{"compound": "MgNi6Sc5", "space_group": "#71", "method": "DFT (r2SCAN)", "average Bader volume of Sc [Å3]": 10.7, "average Bader volume of Mg [Å3]": 5.9, "average Bader volume of Ni [Å3]": 20.7}
{"compound": "BiMn2O6Sr", "space_group": "#8", "method": "r2SCAN+U", "average Bader volume of Sr [Å3]": 15.2, "average Bader volume of Bi [Å3]": 17.4, "average Bader volume of Mn [Å3]": 7.0, "average Bader volume of O [Å3]": 11.8}